Simulation summary

| Crystal | Space group | System | Theory | Remark | Result |
|---|---|---|---|---|---|
| BiScS2 (bismuth scandium sulfide) | C2/c | - | r2SCAN+rVV10 | - | (ρλ)_max (worst transport axis) 904 ×10⁻¹⁶ Ω m² |
| CGeLaZn2 | Cmcm | +1.6% biaxial strain parallel to (001) | r²SCAN | - | reflectance at 589 nm 44.87 %; refractive index at 589 nm 3.143; extinction coefficient k at 589 nm 2.375; refractive index at 193 nm 1.228; extinction coefficient k at 193 nm 2.041 |
| SrMg2P2 (strontium magnesium phosphide) | P-3m1 | - | HSE12s | - | calculated electronic band gap 2.06 eV |
| L21 Co2MnSn | - | uniaxial strain ε = +3% along [110] | HSE06 | doubtful | minimum optical phonon frequency ω_min at the Γ point (imaginary modes negative) 140.8 1/cm |
| Ba2LuNpO6 (barium lutetium neptunium oxide) | Fm-3m | - | r2SCAN+U | - | neptunium 6d occupation number per atom 1.6; DOS-weighted average of E − E_VBM over occupied Np 6d states -4.21 eV; neptunium 5f occupation number per atom 3.6; DOS-weighted average of E − E_VBM over occupied Np 5f states -1.90 eV; oxygen 2p occupation number per atom 4.9; DOS-weighted average of E − E_VBM over occupied O 2p states -3.21 eV |
| Ti3PtN (titanium platinum nitride) | I4/mcm | - | r²SCAN | - | unscreened plasma energy of the conduction electrons 2.54 eV; lowest unscreened intraband plasma energy over electric-field directions 1.84 eV; lowest bulk plasmon energy 11.78 eV; solar absorptance α_s (opaque) 46 %; visible light transmission (VLT) through a 10 nm film 27 %; hyperbolic bandwidth 0.00 eV |
| Tl3PrS3 (thallium praseodymium sulfide) | P21/m | - | r2SCAN+rVV10 shifted to the HSE06 gap | - | static index of refraction (electronic only) 2.73; high-frequency dielectric constant 7.44; refractive index at 589 nm 3.11; Δn (long-wavelength limit) 0.074; birefringence value (Δn) at λ = 589 nm 0.177; direct-transition absorption onset at α = 1 × 10⁴ cm⁻¹ 2.26 eV |
| Bi2Ge3Se6 | C2/m | - | r2SCAN+D4 | - | bulk elastic modulus 23 GPa |
| HfO6Se2(10-2) surface | P21/c | top layer O, then O and O, from the bulk band edges | HSE06 | - | E_vac − E_CBM 3.29 eV |
| P63/mmc MnAs(10-10) on I4/mmm La2O2Te(101) | - | - | r2SCAN+rVV10 | - | closest atomic contact across the interface 3.22 Å; interface dipole Δ 1.89 eV |
| AsClSe | P3m1 | - | rVV10 | - | minimum optical phonon frequency ω_min at the Γ point (imaginary modes negative) 97.77 1/cm |
| Fe2VSi (iron vanadium silicide) | P42/mmc | - | r²SCAN | - | net spin moment 1.07 μB/atom |
| NdGa3(BO3)4 | R32 | Si on B's site, site 9e at 0.44 0 0.5, in the growth that favours it most | r2SCAN with HSE06 band edges | further charges may be stable | E_form at the VBM (q = +1) -1.96 eV; E_form at the VBM (q = -1) 7.88 eV |
| CsH3P2O7·H2O | P-1 | - | r²SCAN | - | formation energy -1.78 eV/atom |
| TiV3N4 (titanium vanadium nitride) | Pm-3m | - | r²SCAN | - | modulus of rigidity 160 GPa; E 404 GPa |
| RaMgS2 (radium magnesium sulfide) | Pmmn | - | r2SCAN+rVV10 | - | mean atoms-in-molecules (AIM) charge on Ra 1.52 e; mean atoms-in-molecules (AIM) charge on Mg 1.68 e; mean atoms-in-molecules (AIM) charge on S -1.60 e |